Calculated properties

Formula	Symmetry	Case	Functional	Remark	Result
zircon-type hafnium silicate	-	vacant Si site adjacent to P at the Si position	DFT-HSE06	P_Si–v_Si(+1) can rearrange into a lower defect; P_Si–v_Si can rearrange into a lower defect	total magnetic moment in charge state +1 2 Bohr magnetons
wurtzite AlN	P63mc	Ga on Al's site next to Li on Al's site	DFT-HSE06	another spin is within 0.1 eV	total magnetic moment in charge state +1 3 Bohr magnetons
rutile tin dioxide	-	N at the O position	DFT-HSE06	N_O(+4) may not be converged; the host may rearrange around N_O(+4)	total magnetic moment in charge state +4 1 Bohr magnetons
ZB indium phosphide	-	B at the In position	DFT-HSE06	-	total magnetic moment in charge state 0 0 Bohr magnetons
diamond cubic silicon	Fd3̄m, No. 227	interstitial Cu atom adjacent to a substitutional C dopant	DFT-HSE06	the host may rearrange around C_Si–Cu_i(-1)	total magnetic moment in charge state -1 0 Bohr magnetons
bixbyite indium oxide	-	Zn at the In position	DFT-HSE06	-	total magnetic moment in charge state 0 1 Bohr magnetons; total magnetic moment in charge state -1 0 Bohr magnetons
hexagonal lanthanum oxide	P3̄m1, No. 164	N at the O position adjacent to Ge at the La position	DFT-HSE06	-	total magnetic moment in charge state +3 1 Bohr magnetons; total magnetic moment in charge state +2 0 Bohr magnetons; total magnetic moment in charge state 0 0 Bohr magnetons
monoclinic hafnium oxide	P2₁/c, No. 14	Zr at the Hf position adjacent to Al at the Hf position	DFT-HSE06	the host may rearrange around Al_Hf–Zr_Hf(+1)	total magnetic moment in charge state +1 2 Bohr magnetons
alpha-alumina	R3̄c, No. 167	interstitial Cu atom adjacent to La at the Al position	DFT-HSE06	-	total magnetic moment in charge state +3 2 Bohr magnetons; total magnetic moment in charge state +1 0 Bohr magnetons
diamond-cubic Ge	Fd-3m	vacancy of Ge next to interstitial O	DFT-HSE06	-	total magnetic moment in charge state 0 0 Bohr magnetons; total magnetic moment in charge state -1 1 Bohr magnetons; total magnetic moment in charge state -2 0 Bohr magnetons
h-BN	P63/mmc	Be on B's site next to a vacancy of B	DFT-HSE06	Be_B–v_B can rearrange into a lower defect	total magnetic moment in charge state -1 1 Bohr magnetons; total magnetic moment in charge state -2 0 Bohr magnetons
zinc-blende gallium antimonide	F4̄3m, No. 216	vacant Ga site adjacent to Zn at the Ga position	DFT-HSE06	another spin is within 0.1 eV	total magnetic moment in charge state -2 0 Bohr magnetons
α-quartz silica	P3₂21, No. 154	Hf at the Si position adjacent to Ge at the Si position	DFT-HSE06	-	total magnetic moment in charge state 0 0 Bohr magnetons
β-gallium oxide	-	interstitial H atom adjacent to Si at the Ga position	DFT-HSE06	-	total magnetic moment in charge state +2 0 Bohr magnetons; total magnetic moment in charge state 0 0 Bohr magnetons
ordered Hf₀.₅Zr₀.₅O₂	Pc, No. 7	La at the Hf position adjacent to Ga at the Hf position, alloy with ordered site occupancy	DFT-HSE06	the host may rearrange around Ga_Hf–La_Hf(+1); a lower state of Ga_Hf–La_Hf(+1) may be missing	total magnetic moment in charge state +1 1 Bohr magnetons
baddeleyite (zirconia)	-	zirconium–oxygen divacancy	DFT-HSE06	-	total magnetic moment in charge state -2 0 Bohr magnetons; total magnetic moment in charge state -3 1 Bohr magnetons
rhombohedral perovskite lanthanum aluminate	-	Hf at the Al position adjacent to Ca at the La position	DFT-HSE06	-	total magnetic moment in charge state +1 1 Bohr magnetons; total magnetic moment in charge state 0 0 Bohr magnetons
rock-salt magnesium oxide	-	vacant Mg site adjacent to Li at the Mg position	DFT-HSE06	-	total magnetic moment in charge state 0 1 Bohr magnetons; total magnetic moment in charge state -1 2 Bohr magnetons; total magnetic moment in charge state -2 1 Bohr magnetons; total magnetic moment in charge state -3 0 Bohr magnetons
zinc telluride	F4̄3m, No. 216	interstitial H atom adjacent to Al at the Zn position	DFT-HSE06	-	total magnetic moment in charge state +2 0 Bohr magnetons; total magnetic moment in charge state 0 0 Bohr magnetons
wurtzite GaN	P63mc	vacancy of Ga next to a vacancy of N	DFT-HSE06	-	total magnetic moment in charge state +1 1 Bohr magnetons; total magnetic moment in charge state 0 0 Bohr magnetons; total magnetic moment in charge state -1 1 Bohr magnetons; total magnetic moment in charge state -2 0 Bohr magnetons
zincite (zinc oxide)	-	vacant O site adjacent to Li at the Zn position	DFT-HSE06	-	total magnetic moment in charge state +1 0 Bohr magnetons; total magnetic moment in charge state -1 0 Bohr magnetons
C	Fd-3m	As on C's site next to Sn on C's site	DFT-HSE06	As_C–Sn_C(+1) may not be converged	total magnetic moment in charge state +1 0 Bohr magnetons
zinc-blende gallium arsenide	-	In at the Ga position adjacent to In at the Ga position	DFT-HSE06	-	total magnetic moment in charge state 0 0 Bohr magnetons
zirconium silicate	I4₁/amd, No. 141	N at the O position adjacent to F at the O position	DFT-HSE06	the host may rearrange around F_O–N_O(-2)	total magnetic moment in charge state -2 0 Bohr magnetons